First-principles data

[r2SCAN] Zn₃Be₂O₅ (Pmmm, No. 47): net moment per formula unit = 0.00 μB
[r²SCANh] Hg₃ZnTe₄ (I4̄2m, No. 121): magnetic moment per formula unit = 0.00 μB
[r²SCAN+rVV10] PbSn₃O₈ (Cmmm, No. 65): net moment = 0.00 μB/formula unit
[r²SCAN+D3(BJ)] FeF₄ (iron tetrafluoride) (I4̄2m, No. 121) (remark: another spin order may be lower): magnetic moment per formula unit = 4.0 μB